DFT results

* orthorhombic Y<sub>11</sub>Pd<sub>4</sub>Al<sub>9</sub> (Cmmm, #65): r2SCAN mean Bader basin volume (Y) 17.0 Å³, mean Bader basin volume (Pd) 26.4 Å³, mean Bader basin volume (Al) 27.8 Å³